{"formula": "Ta5Nb2", "sg": "I4/mmm", "xc": "DFT (PBEsol)", "unit cell volume (Z = 2) [Å³]": 246.5, "volume per atom [Å³]": 17.60}
{"formula": "β-gallium oxide", "xc": "DFT (PBEsol)", "conventional cell volume (Z = 4) [Å³]": 211.6}
{"formula": "Rb2NaCuCl6", "sg": "Fm-3m", "xc": "r2SCAN+rVV10", "conventional cell volume (40 atoms) [Å³]": 1006}
{"formula": "TiHfCN", "sg": "R3m", "xc": "PET-OMAD-S (machine-learned potential)", "unit cell volume (hexagonal axes) [Å³]": 128.8, "number of atoms in the cell": 12}
{"formula": "lead(II) oxide", "sg": "P6_3mc", "xc": "r2SCAN+rVV10", "volume of the unit cell (Z = 4) [Å³]": 167.9, "volume per atom [Å³]": 20.98}
{"formula": "Eu3In3Bi4", "sg": "I-43d", "xc": "PBE+U", "unit cell volume (40 atoms) [Å³]": 1363}
{"formula": "CuV2O6", "sg": "P-1", "xc": "MACE-MPA-0+D3(BJ) (machine-learned potential)", "unit cell volume [Å³]": 110.8, "number of atoms in the cell": 9}
{"formula": "Ga2OF4", "sg": "P2_1/c", "xc": "DFT (r2SCAN)", "volume of the conventional unit cell (Z = 4) [Å³]": 339.9, "volume per atom [Å³]": 12.14}
{"formula": "L21 Fe2MnGa", "sg": "Fm-3m", "xc": "DFT (PBEsol)", "remark": "not the ground state", "volume of the unit cell [Å³]": 176.8, "number of formula units Z": 4, "volume per atom [Å³]": 11.05}
{"formula": "LuClAt2", "sg": "R3m", "xc": "PET-MAD-S 1.6+D3(BJ) (machine-learned potential)", "volume of the unit cell (hexagonal axes) [Å³]": 420.9, "number of formula units Z": 3}
{"formula": "brannerite-type magnesium metavanadate", "xc": "r2SCAN+rVV10", "unit cell volume [Å³]": 196.0, "number of atoms in the cell": 18, "volume per atom [Å³]": 10.89}
{"formula": "Na2Mg3Cl8", "sg": "R-3m", "xc": "r2SCAN+rVV10", "conventional cell volume (hexagonal axes) [Å³]": 894.3, "number of formula units Z": 3}
{"formula": "Hf6PdAs2", "sg": "P-62m", "xc": "DFT (r2SCAN)", "unit-cell volume (Z = 1) [Å³]": 174.4}
{"formula": "BiGaSO6", "sg": "P312", "xc": "hybrid DFT (HSE06)", "cell volume [Å³]": 100.7, "number of formula units Z": 1}
{"formula": "YZrBi", "sg": "I4/mmm", "xc": "r2SCAN+rVV10", "conventional cell volume (Z = 4) [Å³]": 315.2, "volume per atom [Å³]": 26.27}
{"formula": "Cu6Tc5O16", "sg": "C2", "xc": "r2SCAN+U+rVV10", "unit-cell volume [Å³]": 749.0, "number of atoms in the cell": 54}
{"formula": "InSbSe3", "sg": "P2_1/m", "xc": "r2SCAN+D3(BJ)", "volume of the unit cell [Å³]": 265.3, "number of atoms in the cell": 10}
{"formula": "K5HF4", "sg": "R-3m", "xc": "PET-MAD-S 1.6 (machine-learned potential)", "cell volume (hexagonal axes) [Å³]": 581.1, "number of atoms in the cell": 30, "volume per atom [Å³]": 19.37}
{"formula": "Ca2MgNi2", "sg": "Immm", "xc": "r2SCAN+rVV10", "unit cell volume (Z = 2) [Å³]": 206.4}
{"formula": "Sr2CaHg2", "sg": "I4/mmm", "xc": "DFT (PBEsol)", "unit cell volume [Å³]": 323.2, "number of atoms in the cell": 10, "volume per atom [Å³]": 32.32}
{"formula": "LiCu2AsSe4", "sg": "I-4", "xc": "r2SCAN+rVV10", "volume of the conventional unit cell [Å³]": 344.8, "number of formula units Z": 2}
{"formula": "Ti2Ru3BiSb", "sg": "Cm", "xc": "DFT (PBEsol)", "unit cell volume (Z = 2) [Å³]": 238.2}
{"formula": "CoNi", "sg": "R-3m", "xc": "DFT (r2SCAN)", "unit-cell volume (hexagonal axes) [Å³]": 63.60, "number of atoms in the cell": 6}
{"formula": "RbCs2NbO4", "sg": "I-42m", "xc": "SevenNet-0 (machine-learned potential)", "cell volume V [Å³]": 441.3, "number of formula units Z": 2}
{"formula": "WMoSn", "sg": "I4/mmm", "xc": "DFT (r2SCAN)", "cell volume V [Å³]": 224.2, "number of atoms in the cell": 12}
{"formula": "Cs2PdI6", "sg": "Fm-3m", "xc": "DFT (PBE)", "cell volume (Z = 4) [Å³]": 1628, "volume per atom [Å³]": 45.23}
{"formula": "silicon disulfide", "sg": "C2/c", "xc": "DFT (r2SCAN)", "volume of the unit cell (Z = 16) [Å³]": 1162}
{"formula": "LaO2", "sg": "C2/m", "xc": "PET-OMat-S (machine-learned potential)", "unit cell volume [Å³]": 188.3, "number of formula units Z": 4}
{"formula": "rock salt zirconium carbide", "sg": "Fm-3m", "xc": "DFT (r2SCAN)", "volume of the conventional unit cell [Å³]": 104.3, "number of atoms in the cell": 8}
{"formula": "Ta2WAl9", "sg": "Fmmm", "xc": "MACE-MPA-0 (machine-learned potential)", "conventional cell volume (Z = 4) [Å³]": 718.0}
{"formula": "SrGa6", "sg": "Pm-3m", "xc": "DFT (PBEsol)", "volume of the conventional unit cell (Z = 1) [Å³]": 204.6}
{"formula": "PbCu4(AsO4)3", "sg": "P-1", "xc": "r2SCAN+U", "unit cell volume (40 atoms) [Å³]": 498.8}